Computed values

With r²SCAN+rVV10 with HSE06 band edges, we obtain for F on O's site in C6H6N4O3Pb (P-1) (site 2i at 0.21 0.11 0.02, in equilibrium with the phases into which the crystal would decompose) an E_f(q = +1, EF = E_VBM) of -0.76 eV, an E_f(q = 0, EF = E_VBM) of 1.39 eV and an E_f(q = -1, EF = E_VBM) of 4.54 eV.
Calculations on CrPt₂Cu (P4/mmm) with r²SCAN+SOC yield an orbital moment of Cr for c-axis magnetisation of 0.049 μ_B, a chromium orbital moment m_orb for S ∥ a of 0.084 μ_B and a platinum orbital moment m_orb for S ∥ a of 0.048 μ_B.
With r²SCAN, we obtain for InAl₃Ga₂N₆ (Cm) (under biaxial strain of +1.5% in the (001) plane) a first-shell In bond distance (max.) of 2.190 Å and a strain component in the direction normal to (001) of -0.829 %.
With r²SCAN, we obtain for Sr₂IrIn (Amm2) a mean Sr Bader volume of 22.3 Å3, a mean Ir Bader volume of 41.8 Å3 and a mean In Bader volume of 36.3 Å3.
With r²SCAN, we obtain for AgCuAuInBi₂ (Pmm2) (1/1 SL) a ΔHf of 0.04 eV atom⁻¹.
With r²SCAN, we obtain for Na₃TlLa₄Se₈ (R3̄m) a net magnetization of 0.00 μB per atom.
With HSE, we obtain for the Ru 3d5/2 core level of Ba2InRuO6 (P-3m1) a binding energy below the valence band edge of 280.58 eV.
Calculations on the point defect Hᵢ in NaAlSiO₄ (Pca2₁) with r²SCAN with HSE06 band edges yield a zero-phonon line (ZPL) for hole capture at q = -1 of 4.36 eV, a structural relaxation energy after a defect of charge -1 captures a hole of 2.47 eV, a peak emission energy Eem for hole capture at charge -1 (if radiative) of 1.89 eV and a FWHM at room temperature of the luminescence from hole capture by a centre of charge -1 of 0.98 eV.
With r²SCAN, we obtain for Na2CaPbO4 (P2/m) an electron DOS mass mde of 0.35 m_0, a CB effective density of states at room temperature of 5.2e+18 per cm³, an energy distance from the lowest conduction band to the next of 4.34 eV, a hole mass of 3.6 m_0, a m*_DOS,h of 8.4 m_0 and a Nv at room temperature of 6.1e+20 per cm³.
With HSE, we obtain for Rb₈HBr₄F₃ (R3̄m) a computed energy gap of 4.71 eV.
Calculations on In₂Te₅(II) with r²SCAN+rVV10 yield a Pugh's ductility index (B/G) of 1.69, a vl of 2.40 km s⁻¹, a transverse speed of sound of 1.38 km s⁻¹, a mean sound velocity vm of 1.53 km s⁻¹, a Debye temp. of 140 K and a minimum lattice contribution to the thermal conductivity of 0.27 W/(m K).
Calculations on Sc₂GeAt₂ (R3̄m) with r²SCAN+rVV10 yield an electron band mass of 0.49 m_0.
With r²SCAN, we obtain for PdPtSb (Pnma) a density of states at the Fermi level with spin-orbit coupling of 0.48 per eV per atom.
With r²SCAN+U shifted to the HSE06 gap, we obtain for SrFeF4 (C2/c) a static index of refraction (electronic only) of 1.50, an electronic dielectric constant of 2.24, a RI at 589 nm of 1.51, a double refraction at long wavelengths of 0.018, an optical birefringence at 589 nm of 0.019 and a constringence of 76.
Calculations on Ca₄MnHgO₆ (C2/m) with r²SCAN50 yield a maximum atom-resolved spin moment of 4.645 μ_B.
With r²SCAN+rVV10 with HSE06 band edges, we obtain for a tetragonal BaS₃ (001)/cubic PbSe (100) stack a valence-band edge of BaS₃ above that of PbSe of -1.82 eV.